Simulation summary

Compound  Space group  Method  Result
tetragonal rutile SnO2  -  PET-OMAD-S (machine-learned potential)  volume of the conventional unit cell (6 atoms) 73.08 Å³
PbSnP2  R3m, No. 160  PBE  unit-cell volume (hexagonal axes, Z = 3) 395.3 Å³
WTiSi2  P21/m, No. 11  PBEsol  cell volume V (Z = 2) 113.8 Å³
Mn2V5O8  C2/m, No. 12  r2SCAN+U  unit cell volume (30 atoms) 326.7 Å³
Ni6GeAs  P4/mmm, No. 123  r²SCAN  cell volume 88.80 Å³; number of atoms in the cell 8
TmScRh2Te2  P21/m, No. 11  r2SCAN+rVV10  volume of the unit cell (12 atoms) 238.6 Å³; volume per atom 19.88 Å³
KCuF4  C2/c, No. 15  r2SCAN+rVV10  unit cell volume 317.0 Å³; number of atoms in the cell 24
SnSiGe2  I-42d, No. 122  PET-OMAD-S (machine-learned potential)  cell volume V 392.5 Å³; number of atoms in the cell 16
Pb2SeTe  R-3m, No. 166  GFN1-xTB (tight binding)  cell volume V (hexagonal axes) 335.1 Å³; number of formula units Z 3
Tl3Sc2PuS6  C2/m  r²SCAN  unit cell volume 592.1 Å³; number of atoms in the cell 24
Zr2N  P2/m  r²SCAN  unit cell volume 242.4 Å³; number of atoms in the cell 15
NiCuBi2  P-3m1  HSE06  unit cell volume (Z = 1) 81.13 Å³